When Ca5Si2N6 [C2/c, No. 15] is calculated with r²SCAN, the centre of the most intense infrared absorption band is 852 1/cm, the I_IR of the strongest band is 2334 km/mol, the IR intensity summed over all modes is 13530 km/mol and the highest infrared-active longitudinal optical mode frequency is 946 1/cm.

When Mg2Cd2TeSe3 [C2] is calculated with r2SCAN+rVV10 and r2SCAN, the centre of the most intense infrared absorption band is 284 1/cm, the I_IR of the strongest band is 340 km/mol, the IR intensity summed over all modes is 1714 km/mol and the highest infrared-active longitudinal optical mode frequency is 313 1/cm.

When La2I5 [P21/m] is calculated with r2SCAN+rVV10 and PBEsol, the centre of the most intense infrared absorption band is 118 1/cm, the I_IR of the strongest band is 195 km/mol, the IR intensity summed over all modes is 617 km/mol and the highest infrared-active longitudinal optical mode frequency is 158 1/cm.

When La2MgO2Se2 [P-4m2, No. 115] is calculated with r²SCAN, the centre of the most intense infrared absorption band is 305 1/cm, the I_IR of the strongest band is 2646 km/mol, the IR intensity summed over all modes is 4871 km/mol and the highest infrared-active longitudinal optical mode frequency is 544 1/cm.

We ran r2SCAN+rVV10 and r2SCAN on La2YIn3Te6 [C2/m, No. 12] and found that its centre of the most intense infrared absorption band is 113 1/cm, its I_IR of the strongest band is 751 km/mol, its IR intensity summed over all modes is 2834 km/mol and its highest infrared-active longitudinal optical mode frequency is 171 1/cm.

When In2AlCrS6 [C2/c] is calculated with r2SCAN and PBEsol+U, the centre of the most intense infrared absorption band is 325 1/cm, the I_IR of the strongest band is 1279 km/mol, the IR intensity summed over all modes is 4515 km/mol and the highest infrared-active longitudinal optical mode frequency is 410 1/cm.

We ran r2SCAN+rVV10 and r2SCAN on C6H4Cu2N4S2 [P21/c, No. 14] and found that its centre of the most intense infrared absorption band is 2139 1/cm, its I_IR of the strongest band is 878 km/mol, its IR intensity summed over all modes is 1670 km/mol and its highest infrared-active longitudinal optical mode frequency is 3180 1/cm.

We ran r²SCAN on AlIrF6 [R-3, No. 148] and found that its centre of the most intense infrared absorption band is 590 1/cm, its I_IR of the strongest band is 1311 km/mol, its IR intensity summed over all modes is 2805 km/mol and its highest infrared-active longitudinal optical mode frequency is 732 1/cm.